Within EAM (force field), Ti2TaMo3 (space group Cmmm) is found to have a unit cell volume (12 atoms) of 198.8 Å³.
Within PET-MAD-S 1.6 (machine-learned potential), Rb2KAt3 (space group P-3m1, no. 164) is found to have a unit cell volume (Z = 1) of 328.9 Å³.
Within PET-OMAD-S (machine-learned potential), Zr3Rh2Pt (space group P4/mmm, no. 123) is found to have a unit cell volume of 105.1 Å³ and a number of atoms in the cell of 6.
Within r2SCAN+SOC, FrLuS2 (space group R-3m) is found to have a unit-cell volume (hexagonal axes, 12 atoms) of 342.5 Å³.
Rb2MnF5 (space group P4/mmm, no. 123) was studied in r2SCAN+U, where its volume of the unit cell equals 151.2 Å³ and its number of formula units Z equals 1.
Within PET-OMat-S (machine-learned potential), WRu4 (space group I4/m, no. 87) is found to have a unit cell volume (Z = 2) of 142.9 Å³.
Within r2SCAN, Co3GaGe2 (space group P6/mmm, no. 191) is found to have a volume of the unit cell (Z = 1) of 82.38 Å³ and a volume per atom of 13.73 Å³.
InAlP2 (space group R-3m, no. 166) was studied in GFN1-xTB (tight binding) (remark: doubtful: it relaxed to a cell whose proportions differ from the given one's by over 8%), where its conventional cell volume (hexagonal axes, 12 atoms) equals 223.0 Å³ and its volume per atom equals 18.59 Å³.
InGaS2 (space group P-6m2, no. 187) was studied in MACE-MPA-0+D3(BJ) (machine-learned potential), where its conventional cell volume equals 192.7 Å³ and its number of formula units Z equals 2.
Within r2SCAN, Fe3S4 (iron(II,III) sulfide) (space group P-1, no. 2) is found to have a unit-cell volume (Z = 2) of 253.0 Å³.
Within r2SCAN+rVV10, CuRh3 (space group I4/mmm, no. 139) is found to have a cell volume of 105.4 Å³ and a number of atoms in the cell of 8.
Within PBEsol, α-germanium is found to have a cell volume of 182.7 Å³ and a number of atoms in the cell of 8.
BaLa5Ir3 (space group C2/m, no. 12) was studied in r2SCAN, where its cell volume V equals 1276 Å³ and its number of formula units Z equals 4.
K2BaTiSe4 (space group Fddd, no. 70) was studied in PBE, where its unit cell volume (Z = 8) equals 2177 Å³.
MgPtO3 (space group R3c, no. 161) was studied in PBEsol, where its unit-cell volume (hexagonal axes, Z = 6) equals 314.3 Å³.
Y5Mg4Ru4 (space group I4/mmm) was studied in r2SCAN, where its cell volume (Z = 2) equals 562.9 Å³ and its volume per atom equals 21.65 Å³.
Hf2Ni2Sn (space group P4/mbm, no. 127) was studied in SevenNet-0 (machine-learned potential), where its conventional cell volume equals 169.5 Å³, its number of atoms in the cell equals 10 and its volume per atom equals 16.95 Å³.
Within PET-OMat-S (machine-learned potential), AlB2P3 (space group P3m1) is found to have a cell volume (6 atoms) of 86.82 Å³.
Within PET-OMAD-S (machine-learned potential), Y2AuIn (space group P4/mmm, no. 123) is found to have a cell volume V of 95.82 Å³, a number of formula units Z of 1 and a volume per atom of 23.96 Å³.
Sr2Ru3O10 (space group C2/m) was studied in r2SCAN, where its cell volume equals 387.0 Å³ and its number of atoms in the cell equals 30.
Ni3Pt2Cm4Hf5Ge4As2F10 (space group R3m, no. 160) was studied in HSE06, where its volume of the conventional unit cell (hexagonal axes) equals 1440 Å³, its number of atoms in the cell equals 90 and its volume per atom equals 16.00 Å³.
Within r2SCAN, TiNiAl (space group P-62m, no. 189) is found to have a unit cell volume (9 atoms) of 124.8 Å³ and a volume per atom of 13.87 Å³.
Within r2SCAN+rVV10, SnSe3 (space group P-3m1, no. 164) is found to have a volume of the unit cell (12 atoms) of 309.4 Å³.
Within r2SCAN+rVV10, BaTiSe3 (barium titanium selenide) (space group P63/mmc, no. 194) is found to have a unit cell volume of 257.5 Å³, a number of atoms in the cell of 10 and a volume per atom of 25.75 Å³.